First-principles data

r2SCAN with HSE06 band edges run on NaRhZrO4 (space group Imma), aluminum on the zirconium site (Al_Zr) (remark: further charges may be stable) finished: zero-phonon line energy E_ZPL for capture of an electron by the defect with charge 0 = 2.48 eV, lattice relaxation energy for electron capture by the 0 charge state = 0.63 eV, mean phonon energy ħω for electron capture at q = 0 = 63 meV, S (Huang–Rhys, lower bound) for e⁻ capture at q = 0 = 10.0, classical electron capture barrier for charge state 0 = 1.37 eV, peak emission energy Eem for electron capture at charge 0 (if radiative) = 1.85 eV
r²SCAN run on Sr3NiIn3Ge2 (space group P-62m) finished: Im ε_inter at ħω = 3 eV = 13, Im ε_inter at ħω = 5 eV = 4.9
r2SCAN+rVV10 and r2SCAN run on CuInTeS (space group Cc) finished: isotropic average of the electronic dielectric tensor = 10.55
r2SCAN+rVV10 run on SrY2S4 (space group Fd-3m) finished: mean Sr Bader volume = 22.0 Å^3, mean Y Bader volume = 14.7 Å^3, mean S Bader volume = 36.3 Å^3
r2SCAN+rVV10 with HSE06 band edges run on Ba2MgWO6(110)/AlGaAs2(112) [zincblende (110)] interface finished: barrier height for holes going from Ba2MgWO6 to AlGaAs2 = -3.21 eV, barrier height for electrons going from AlGaAs2 to Ba2MgWO6 = -0.671 eV
r²SCAN run on Sc2RhAu6 (space group C2/m) finished: avg. Im ε_inter for λ from 800 to 2500 nm = 35
PBEsol run on Mg2SnPbS2Se2 (space group Cm) (remark: doubtful) finished: static relative permittivity = 49.5
r2SCAN with HSE06 band edges run on Ba2InO3F (space group P4/nmm), indium antisite on the barium site (In_Ba), site 2c at 0.25 0.25 0.38 (remark: further charges may be stable) finished: (+1/−1) charge transition level above the VBM = 2.15 eV, (+1/−1) charge transition level below the CBM = 1.47 eV
r²SCAN run on Sc2Co3Ni (space group P63/mmc) finished: computed energy band gap = 0.00 eV
PBE0 run on BaSeBr (space group Immm), on the lattice of BaSeI finished: computed minimum direct band gap = 3.784 eV
r²SCAN run on AlTa(PO4)2(SO4) (space group Cc) finished: cohesive energy including spin-orbit coupling = 5.70 eV per atom
r²SCAN run on dicobalt nitride (Co2N) (space group Cmmm) finished: density of states at the Fermi level = 0.28 per eV per atom
SevenNet-0 (machine-learned potential) run on Cu2HgSnSe2S2 (space group Fmm2), -0.8% biaxial strain in the (001) plane finished: elastic strain energy = 0.501 meV atom⁻¹, average in-plane normal stress (+ tensile, − compressive) = -0.427 GPa
r2SCAN with HSE06 band edges run on Ca4TiN4 (space group P-1), nitrogen interstitial (N_i), in the growth that favours it most finished: ΔEf(q = +1) with the Fermi energy at the VBM = 0.73 eV, ΔEf(q = 0) with the Fermi energy at the VBM = 1.52 eV, ΔEf(q = -1) with the Fermi energy at the VBM = 3.20 eV, ΔEf(q = -2) with the Fermi energy at the VBM = 6.14 eV
r²SCAN run on Hf3N (space group R-3c) finished: cell volume per atom = 17.3 Å³/atom
r²SCAN run on Ba3Al10TiO20 (space group C2/m) finished: O 2p orbital occupancy per atom = 5.2, occupied O 2p band center relative to the valence band maximum = -2.14 eV